| formula | symmetry | method | spin Hall conductivity (HSE06) [ħ/e S/cm] | unconventional spin Hall conductivity (HSE06, spin polarisation along the spin flow) [ħ/e S/cm] |
|---|---|---|---|---|
| Sb3TeS2 | P-3m1 | HSE06, intrinsic part, bands filled at 300 K | 104 | 36 |